Calculated properties

crystal  symmetry  functional  remark  result
NbSTe  F-43m  r2SCAN  doubtful: the cell is unstable against strain in DFT  elastic constant C11 16.20 GPa; elastic constant C12 59.02 GPa; elastic constant C44 -21.39 GPa
Hg2GeSiAs4  I-4  PBEsol  -  lowest optical phonon at the zone centre (negative if imaginary) 24.24 cm⁻¹
Hf3Zr7Ga3Sb3  P-62m  r2SCAN  -  quadrupole coupling size (Ga) 26.2 MHz; highest NQR line (Ga) 14.6 MHz; field gradient Vzz (Sb) -10.2 ×10²¹ V/m²; field gradient's asymmetry (Sb) 0.73; quadrupole coupling size (Sb) 134 MHz; highest NQR line (Sb) 37.0 MHz
C3GeSi6  R3m  r2SCAN  -  density 3.281 g/cm³; mean distance to the nearest neighbour 1.970 Å; lattice constant a 3.350 Å; lattice constant c 43.29 Å; mean distance from the C site to its 4 nearest neighbours 1.993 Å
Ba2ZnHfS5  Cmc21  r²SCAN+rVV10  -  spontaneous polarisation 24.6 μC/cm²; switching barrier upper bound 92.5 meV/atom; polar well depth upper bound 92.5 meV/atom; ideal switching field upper bound 45.0 MV/cm; non-polar reference's energy above the crystal 92.5 meV/atom
TaAsO4  C2/m  r²SCAN+rVV10 shifted to the HSE06 gap  -  onset of direct absorption at 1 per μm 4.76 eV; theoretical onset above band gap 0.05 eV; onset of direct absorption at 10 per μm 4.92 eV; direct absorption at 589 nm 0.00 per μm; efficiency of an ideal solar cell 0.5 μm thick by direct absorption 0.0 %
Fe3CoPdMn  P3m1  PBEsol+DMFT  -  largest lasting moment of a d shell in the paramagnet 3.572 μB; largest instantaneous moment of a d shell 3.728 μB
Ba2YInTe5  Cmc21  r²SCAN and r²SCAN+rVV10  -  largest Pockels coefficient 5.42 pm/V; largest n3r 120 pm/V; largest n3r over the permittivity along the field 8.34 pm/V